With LDA, we obtain for Cd2SrGe2 [I4/mmm] a volume of the conventional unit cell (10 atoms) of 225.6 Å³.
Calculations on BaHf(BO3)2 [R-3m] with r2SCANh yield a conventional cell volume (hexagonal axes, 30 atoms) of 387.9 Å³.